DFT results

Mobile electrons in CsGaS$_{2}$-mC16 was studied in HSE06 with spin–orbit coupling, where its Seebeck coefficient S at room temperature and doping concentration 1e+18 cm⁻³ equals -468 uV/K, its Seebeck coefficient S at room temperature and doping concentration 1e+19 cm⁻³ equals -298 uV/K and its Seebeck coefficient S at room temperature and doping concentration 1e+21 cm⁻³ equals -58 uV/K.
MnPt$_{5}$ (P4/mmm, #123) was studied in r2SCAN, where its modulus of rigidity (G) equals 70.9 GPa, its Young's modulus (Y) equals 193 GPa, its Poisson coefficient equals 0.36, its ρ$_{calc}$ equals 18.9 g/cm3, its K equals 236 GPa and its universal elastic anisotropy index equals 0.52.
Within r2SCAN, Ti6RhSn2 (P-62m) is found to have a d$_{NN}$(Ti–Rh) of 2.51 angstrom and a d$_{NN}$(Ti–Sn) of 2.85 angstrom.
Within r²SCAN with spin–orbit coupling, SbSeS$_{5}$ (P1, #1) is found to have an intrinsic S(900 K) along the σ$_{max}$ axis of -888 uV/K, a Seebeck coeff. (intrinsic, 2nd most conductive direction, 900 K) of -852 uV/K and an intrinsic thermopower along the third most conductive direction at 900 K of 653 uV/K.
Within r2SCAN, Co$_{5}$Ni (P-62m, #189) is found to have a nickel electric field gradient (V$_{zz}$) of -0.46 ×10²¹ V/m², an asymmetry parameter η of the Ni EFG tensor of 0.00, an absolute value of eQV_zz/h at the nickel nucleus of 1.81 MHz and a Ni NQR frequency ν$_{NQR}$ (highest line) of 0.904 MHz.
Antisite Zn on the Ga sublattice (ZnGa) in zinc thiogallate (P-42m, #111) (in the growth regime where the defect forms most readily) was studied in r²SCAN with HSE06 band edges (remark: further charges may be stable), where its defect formation energy at the valence band maximum (q = 0) equals 1.22 eV and its defect formation energy at the valence band maximum (q = -1) equals 1.95 eV.
Within HSE06, VNb2Pt (P42/mmc) is found to have a D(E) averaged from about 0.2 eV below to about 0.2 eV above E$_{F}$ of 0.518 states/eV per atom, a spin polarisation near the Fermi level of 7.12 % and a maximum atom-resolved spin moment of 1.179 Bohr magnetons.
Within r²SCAN+rVV10, CsAgHgSe$_{2}$ (Cmme, #67) is found to have a selenium electric field gradient (V$_{zz}$) of 8.88 ×10²¹ V/m² and an asymmetry parameter η of the Se EFG tensor of 0.24.